LiAlTe2 [#160]; r²SCAN; unit cell volume (hexagonal axes, Z = 3): 358.7 Å³
Cd4TeS3 [P-43m]; r2SCAN+rVV10; unit cell volume: 217.8 Å³; number of formula units Z: 1